{"formula": "F1 O2 Sb1", "sg": "Cc", "xc": "r²SCAN", "field gradient Vzz (Sb) [×10²¹ V/m²]": -15.1, "field gradient's asymmetry (Sb)": 0.94, "quadrupole coupling size (Sb) [MHz]": 198, "highest NQR line (Sb) [MHz]": 53.0, "field gradient Vzz (F) [×10²¹ V/m²]": 17.2, "field gradient's asymmetry (F)": 0.22}
{"formula": "As4 Ba1 Rh6", "sg": "P-6m2", "xc": "r²SCAN", "field gradient Vzz (Ba) [×10²¹ V/m²]": -1.14, "field gradient's asymmetry (Ba)": 0.00, "quadrupole coupling size (Ba) [MHz]": 6.52, "highest NQR line (Ba) [MHz]": 3.26}